Computed values

According to r²SCAN+SOC, PtSr₂O₃ (Immm) (remark: The undoped crystal's own electrons and holes change the coefficient by 10 μV/K or more up to 10¹⁹ per cm³ at 600 K and up to 10²⁰ at 900 K, and the second set's often at heavier doping and lower temperature too. Those values, of which some even have their sign reversed, hang on the gap, and on giving electrons and holes the same relaxation time. r2SCAN usually makes a gap too narrow. HSE06 gives these bands a gap of 1.98 eV) has a Seebeck coefficient S (undoped, DOS scattering, 600 K) of -532 uV/K and a Seebeck coefficient S (undoped, DOS scattering, 900 K) of -378 uV/K.
At the DFT (r2SCAN) level, AuRh₄La₂As₃ (P-4m2) shows an electric field gradient (EFG) Vzz at lanthanum nuclei of 2.74 ×10²¹ V/m², a La quadrupolar coupling constant CQ (absolute value) of 13.7 MHz and a highest NQR transition frequency for La of 2.91 MHz.